Calculated properties

r2SCAN meta-GGA predicts that a dilute Hf solute in Cu3Sn in P63/mmc (remark: it replaces Sn; with a chemical potential of 0.0 eV for the replaced atom) has a solution energy referenced to the solute's elemental chemical potential of 0.04 eV.
r2SCAN meta-GGA predicts that dilute-limit Al incorporation in FeB-type titanium monosilicide (remark: it replaces Si; with a chemical potential of -0.59 eV for the replaced atom) has a solution energy referenced to the solute's elemental chemical potential of 0.30 eV.
r2SCAN meta-GGA predicts that dilute-limit Si incorporation in L10 manganese aluminum (remark: it replaces Al; with a chemical potential of -0.6 eV for the replaced atom) has a solution energy referenced to the solute's elemental chemical potential of -0.56 eV.
r2SCAN meta-GGA gives dilute-limit Bi incorporation in tetragonal perovskite monostrontium ruthenate in I4/mcm, No. 140 (remark: it replaces Sr; with a chemical potential of -5.42 eV for the replaced atom) a solution energy referenced to the solute's elemental chemical potential of -0.42 eV.
r2SCAN meta-GGA gives a dilute Sr solute in Hf5TaC6 in C2/m (remark: it replaces Hf; with a chemical potential of -2.21 eV for the replaced atom) a solution energy referenced to the solute's elemental chemical potential of 3.72 eV.
r2SCAN meta-GGA gives a dilute C-for-B substitution in AlB2-type tantalum diboride in P6/mmm, No. 191 (remark: with a chemical potential of -0.46 eV for the replaced atom) a solution energy referenced to the solute's elemental chemical potential of 2.59 eV.
r2SCAN meta-GGA predicts that a dilute Zn solute in Mn3B4 in Immm (remark: it replaces Mn; with a chemical potential of -0.86 eV for the replaced atom) has a solution energy referenced to the solute's elemental chemical potential of 1.50 eV.
r2SCAN meta-GGA gives dilute-limit Ca incorporation in CoPd in Cmcm, No. 63 (remark: it replaces Co; with a chemical potential of 0.0 eV for the replaced atom) a solution energy referenced to the solute's elemental chemical potential of 0.01 eV.